Calculated properties

- Y3Mg4Au4 [Immm, no. 71]: r2SCAN volume of the conventional unit cell 490.2 Å³, number of atoms in the cell 22
- tungsten triselenide (WSe3) [Pm-3m, no. 221]: PBEsol unit cell volume 117.0 Å³, number of formula units Z 1
- Si2GeN4 [P2_1/m, no. 11]: LDA volume of the unit cell 152.1 Å³, number of formula units Z 2
- WAu3 [Fm-3m]: r2SCAN unit cell volume 271.4 Å³, number of atoms in the cell 16
- penroseite (nickel diselenide): r²SCAN0 volume of the conventional unit cell (Z = 4) 228.4 Å³
- LiFeTi2O6 [R3, no. 146]: r²SCAN+rVV10 (remark: not the ground state) unit cell volume (hexagonal axes, Z = 3) 298.7 Å³
- Ba2MgZnN [P4/mmm, no. 123]: SevenNet-l3i5 (machine-learned potential) unit cell volume (Z = 1) 144.2 Å³
- ZrMoN2 [P-6m2]: PBE cell volume 51.36 Å³, number of atoms in the cell 4